CdZnO₂ [R3m, rhombohedral] by r²SCAN+rVV10 → volume of the conventional unit cell (hexagonal axes) 166.6 Å³, number of formula units Z 3